Simulation summary

Q: What does r²SCAN+rVV10 give for C2/m Sr2Ru3O10(110) on Fm-3m TiC(100)?
A: The work of separation W_sep is 2.37 J/m^2, the d_min (film–substrate) is 1.36 Å and the V_CPD is 0.666 eV.

Task: estimate the r²SCAN+rVV10 result for P4/mmm MnGa(001) on P63/mmc Ru(0001), fit 3.
Answer: work of separation W_sep 4.64 J/m^2 and d_min (film–substrate) 2.47 Å

Task: estimate the r²SCAN+rVV10 result for a WSi₂(001)/hexagonal La(0001) stack.
Answer: work of separation W_sep 3.57 J/m^2, d_min (film–substrate) 2.89 Å and V_CPD 1.23 eV

Task: estimate the r²SCAN+rVV10 result for a Sc₅Si₃(0001)/trigonal La₂O₃(0001) stack (remark: this method failed a lab check: work of separation).
Answer: work of separation W_sep 1.50 J/m^2

Task: estimate the r²SCAN+rVV10 result for a W₂C(101)/Y₂C(0001) stack.
Answer: work of separation W_sep 3.33 J/m^2, d_min (film–substrate) 2.23 Å and V_CPD 0.25 eV

Q: What does r²SCAN+rVV10 give for F-43m BeTe(100) on P42/mnm MgF2(100)?
A: The work of separation W_sep is 0.45 J/m^2, the d_min (film–substrate) is 1.56 Å and the interfacial dipole energy is 0.95 eV.

Task: estimate the r²SCAN+rVV10 result for P63/mmc WS2(0001) on Fm-3m SrF2(111).
Answer: work of separation W_sep 0.27 J/m^2, d_min (film–substrate) 2.89 Å and interfacial dipole energy 0.15 eV

Task: estimate the r²SCAN+rVV10 result for a SnF₃(111)/hexagonal MoTe₂(0001) stack.
Answer: work of separation W_sep 0.180 J/m^2, d_min (film–substrate) 3.42 Å and interfacial dipole energy 0.263 eV

Task: estimate the r²SCAN+rVV10 result for a BaSnO₃(100)/KNbO₃(100) stack.
Answer: work of separation W_sep 1.15 J/m^2, d_min (film–substrate) 2.10 Å and interfacial dipole energy 2.30 eV

Task: estimate the r²SCAN+rVV10 result for Cmcm HfSi2(021) on Fm-3m MgO(100) (remark: this method failed a lab check: work of separation).
Answer: work of separation W_sep 0.660 J/m^2

Task: estimate the r²SCAN+rVV10 result for a KH(100)/SrSe(100) stack.
Answer: work of separation W_sep 0.327 J/m^2, d_min (film–substrate) 2.67 Å and interfacial dipole energy -1.53 eV

Task: estimate the r²SCAN+rVV10 result for Pm-3m PrB6(111) on P63mc InN(10-10) (remark: this method failed a lab check: work of separation).
Answer: work of separation W_sep 1.61 J/m^2

Task: estimate the r²SCAN+rVV10 result for a ZnO(101̄0)/MgGeAs₂(100) stack.
Answer: work of separation W_sep 1.32 J/m^2, d_min (film–substrate) 1.95 Å and interfacial dipole energy -0.618 eV

Task: estimate the r²SCAN+rVV10 result for the interface between K(110) and polar orthorhombic hafnia-structured ZrO₂(110) (remark: this method failed a lab check: a work of adhesion's change between two substrates).
Answer: work of separation W_sep 0.71 J/m^2, work of adhesion (lesser of the work of separation and twice the metal surface energy) 0.26 J/m^2 and contact angle 0 °

Q: What does r²SCAN+rVV10 give for Fm-3m Au(100) on Pbam PbZrO3(001) (remark: this method failed a lab check: work of separation)?
A: The work of separation W_sep is 1.12 J/m^2.

Q: What does r²SCAN+rVV10 give for a Ge₂As₂Te₅(0001)/CsICl₂(112̄0) stack?
A: The work of separation W_sep is 0.24 J/m^2, the d_min (film–substrate) is 3.88 Å and the interfacial dipole energy is 0.03 eV.